{"formula": "MgSb2O6", "sg": "P-31m", "xc": "r²SCAN", "electron effective mass for density of states calculations [m0]": 0.34, "density of states effective mass of holes mdh [m0]": 10.94, "minimum interband spacing to the next-higher band over near-edge electron states [eV]": 3.29, "minimum directional electron effective mass [m0]": 0.32, "maximum directional electron effective mass [m0]": 0.40, "energy of the lowest opposite-spin conduction state above the conduction band minimum [eV]": 0.00}